Formula	Symmetry	Functional	Result
KCr₂F₁₂	P1̄, #2	r2SCAN+U+rVV10	3d-projected local density of states at the Fermi level per eV per chromium atom 1.90; 2p-projected local density of states at the Fermi level per eV per fluorine atom 0.27
Ca5Au4	P21/c	DFT-r2SCAN	3d-projected local density of states at the Fermi level per eV per calcium atom 0.41; 5d-projected local density of states at the Fermi level per eV per gold atom 0.034
LaY₂Te₃	P3̄m1, #164	r2SCAN+rVV10	5d-projected local density of states at the Fermi level per eV per lanthanum atom 0.93; 4f-projected local density of states at the Fermi level per eV per lanthanum atom 0.25; 4d-projected local density of states at the Fermi level per eV per yttrium atom 0.90; 5s-projected local density of states at the Fermi level per eV per tellurium atom 0.008; 5p-projected local density of states at the Fermi level per eV per tellurium atom 0.075
Hf₆Ni₂N	C2/m, #12	DFT-r2SCAN	5d-projected local density of states at the Fermi level per eV per hafnium atom 0.76; 3d-projected local density of states at the Fermi level per eV per nickel atom 0.39; 2p-projected local density of states at the Fermi level per eV per nitrogen atom 0.051
Sc4Ni7Ge6	Im-3m	DFT-r2SCAN	3d-projected local density of states at the Fermi level per eV per scandium atom 0.78; 3d-projected local density of states at the Fermi level per eV per nickel atom 0.77; 4s-projected local density of states at the Fermi level per eV per germanium atom 0.053; 4p-projected local density of states at the Fermi level per eV per germanium atom 0.37
Mn2CuAl	P4mm	DFT-r2SCAN	3d-projected local density of states at the Fermi level per eV per manganese atom 0.50; 3d-projected local density of states at the Fermi level per eV per copper atom 0.068; 3p-projected local density of states at the Fermi level per eV per aluminum atom 0.19
VW6Mo5	Immm	DFT-r2SCAN	3d-projected local density of states at the Fermi level per eV per vanadium atom 0.57; 5d-projected local density of states at the Fermi level per eV per tungsten atom 0.30; 4d-projected local density of states at the Fermi level per eV per molybdenum atom 0.42
Pd6Al2P	P-62m	DFT-r2SCAN	4d-projected local density of states at the Fermi level per eV per palladium atom 0.20; 3p-projected local density of states at the Fermi level per eV per aluminum atom 0.32; 3p-projected local density of states at the Fermi level per eV per phosphorus atom 0.44
Y₄In₂CN	P3̄m1, #164	DFT-r2SCAN	4d-projected local density of states at the Fermi level per eV per yttrium atom 0.56; 5s-projected local density of states at the Fermi level per eV per indium atom 0.050; 5p-projected local density of states at the Fermi level per eV per indium atom 0.43; 2p-projected local density of states at the Fermi level per eV per carbon atom 0.040; 2p-projected local density of states at the Fermi level per eV per nitrogen atom 0.038
Fe₂Co	Cmmm, #65	DFT-r2SCAN	3d-projected local density of states at the Fermi level per eV per iron atom 0.31; 3d-projected local density of states at the Fermi level per eV per cobalt atom 0.28
CaAgIn₂	Cmcm, #63	DFT-r2SCAN	3d-projected local density of states at the Fermi level per eV per calcium atom 0.28; 4d-projected local density of states at the Fermi level per eV per silver atom 0.032; 5s-projected local density of states at the Fermi level per eV per indium atom 0.048; 5p-projected local density of states at the Fermi level per eV per indium atom 0.27
SrIn₂Al₂	I4/mmm, #139	DFT-r2SCAN	4d-projected local density of states at the Fermi level per eV per strontium atom 0.18; 5s-projected local density of states at the Fermi level per eV per indium atom 0.044; 5p-projected local density of states at the Fermi level per eV per indium atom 0.20; 3p-projected local density of states at the Fermi level per eV per aluminum atom 0.15
Mg₆IrAg₃	P2₁/m, #11	DFT-r2SCAN	5d-projected local density of states at the Fermi level per eV per iridium atom 0.40; 4d-projected local density of states at the Fermi level per eV per silver atom 0.026
Zr5TiZn3	P63/mcm	DFT-r2SCAN	4d-projected local density of states at the Fermi level per eV per zirconium atom 0.69; 3d-projected local density of states at the Fermi level per eV per titanium atom 0.54; 3d-projected local density of states at the Fermi level per eV per zinc atom 0.012
Pa5Zr	C2/m	DFT-r2SCAN	6d-projected local density of states at the Fermi level per eV per protactinium atom 0.53; 5f-projected local density of states at the Fermi level per eV per protactinium atom 1.28; 4d-projected local density of states at the Fermi level per eV per zirconium atom 0.81
UAl₂	Fd3̄m, #227	DFT-r2SCAN	6d-projected local density of states at the Fermi level per eV per uranium atom 0.77; 5f-projected local density of states at the Fermi level per eV per uranium atom 1.16; 3p-projected local density of states at the Fermi level per eV per aluminum atom 0.23
Y₂Rh₃Sb	P6₃/mmc, #194	DFT-r2SCAN	4d-projected local density of states at the Fermi level per eV per yttrium atom 0.32; 4d-projected local density of states at the Fermi level per eV per rhodium atom 0.44; 5s-projected local density of states at the Fermi level per eV per antimony atom 0.036; 5p-projected local density of states at the Fermi level per eV per antimony atom 0.36
CrMn₅Co₆	Immm, #71	DFT-r2SCAN	3d-projected local density of states at the Fermi level per eV per chromium atom 0.89; 3d-projected local density of states at the Fermi level per eV per manganese atom 0.36; 3d-projected local density of states at the Fermi level per eV per cobalt atom 0.33
ZrTi₂Ni₄P₄	Pm, #6	DFT-r2SCAN	4d-projected local density of states at the Fermi level per eV per zirconium atom 0.27; 3d-projected local density of states at the Fermi level per eV per titanium atom 0.43; 3d-projected local density of states at the Fermi level per eV per nickel atom 0.19; 3p-projected local density of states at the Fermi level per eV per phosphorus atom 0.066
LaYCu2As4	P4mm	DFT-r2SCAN	5d-projected local density of states at the Fermi level per eV per lanthanum atom 0.15; 4f-projected local density of states at the Fermi level per eV per lanthanum atom 0.057; 4d-projected local density of states at the Fermi level per eV per yttrium atom 0.14; 3d-projected local density of states at the Fermi level per eV per copper atom 0.11; 4s-projected local density of states at the Fermi level per eV per arsenic atom 0.021; 4p-projected local density of states at the Fermi level per eV per arsenic atom 0.25
BaCuGa	P-1	r2SCAN+rVV10	5d-projected local density of states at the Fermi level per eV per barium atom 0.69; 3d-projected local density of states at the Fermi level per eV per copper atom 0.098; 4s-projected local density of states at the Fermi level per eV per gallium atom 0.040; 4p-projected local density of states at the Fermi level per eV per gallium atom 0.50
YScSb₂	Pmmn, #59	r2SCAN+rVV10	4d-projected local density of states at the Fermi level per eV per yttrium atom 0.17; 3d-projected local density of states at the Fermi level per eV per scandium atom 0.17; 5s-projected local density of states at the Fermi level per eV per antimony atom 0.001; 5p-projected local density of states at the Fermi level per eV per antimony atom 0.091
CaAcRhZn	Amm2	DFT-r2SCAN	3d-projected local density of states at the Fermi level per eV per calcium atom 0.39; 6d-projected local density of states at the Fermi level per eV per actinium atom 0.83; 5f-projected local density of states at the Fermi level per eV per actinium atom 0.15; 4d-projected local density of states at the Fermi level per eV per rhodium atom 0.26; 3d-projected local density of states at the Fermi level per eV per zinc atom 0.008
Cu₃Ag₄	I4/mmm, #139	DFT-r2SCAN	3d-projected local density of states at the Fermi level per eV per copper atom 0.086; 4d-projected local density of states at the Fermi level per eV per silver atom 0.043